Simulation summary

formula & space group & functional & result \\
\hline
Zn2TiO4 & P4322 & HSE & cell volume V 303.0 Å³; number of formula units Z 4 \\
GaSe & I4/mcm & PET-OMAD-S (machine-learned potential) & cell volume V 356.3 Å³; number of formula units Z 8 \\
Cu$_{7}$Cd$_{4}$Ge & P$\bar{1}$ & r²SCAN & cell volume V 176.9 Å³; number of formula units Z 1; volume per atom 14.74 Å³ \\
W$_{4}$S$_{5}$Se$_{3}$ & Pm & PBE+D3(BJ) & cell volume V 220.2 Å³; number of formula units Z 1 \\
AlNbBi2Cl2 & P2/m & PBE+D3(BJ) & cell volume V 147.4 Å³; number of atoms in the cell 6; volume per atom 24.57 Å³ \\
Cs$_{4}$Rb$_{3}$Fe$_{2}$F$_{11}$ & I4/mmm & r2SCAN+U & cell volume V (Z = 2) 828.0 Å³; volume per atom 20.70 Å³ \\
Zr$_{2}$Ru$_{3}$CoSi$_{2}$Ge & Amm2 & HSEsol & cell volume V 261.1 Å³; number of atoms in the cell 18 \\
Rb$_{5}$AuO$_{2}$Te & P4/mmm & SCAN & cell volume V 303.0 Å³; number of formula units Z 1; volume per atom 33.66 Å³ \\
BaZrN$_{2}$ & P4/nmm & r2SCAN+rVV10 & cell volume V 144.6 Å³; number of atoms in the cell 8 \\
RhIrPt & P3m1 & r²SCAN & cell volume V (Z = 3) 129.9 Å³; volume per atom 14.43 Å³ \\
SrInPuO$_{6}$ & P$\bar{3}$1c & r²SCAN & cell volume V (18 atoms) 280.8 Å³; volume per atom 15.60 Å³ \\
Cs$_{6}$TlPb$_{5}$Br$_{18}$ & P$\bar{1}$ & r2SCAN+rVV10 & cell volume V (60 atoms) 2342 Å³; volume per atom 39.04 Å³ \\
hexagonal lithium antimonide & P6$_{3}$/mmc & r²SCAN & cell volume V (8 atoms) 157.5 Å³; volume per atom 19.69 Å³ \\
α-quartz silica & P3$_{2}$21 & r²SCAN & cell volume V 113.9 Å³; number of atoms in the cell 9 \\
Sc$_{4}$(SO$_{4}$)$_{5}$(S$_{2}$O$_{3}$) & P1 & r²SCAN & cell volume V (34 atoms) 508.6 Å³; volume per atom 14.96 Å³ \\
CaRu$_{2}$S$_{6}$ & P$\bar{3}$1m & GGA-PBEsol & cell volume V (Z = 1) 159.4 Å³ \\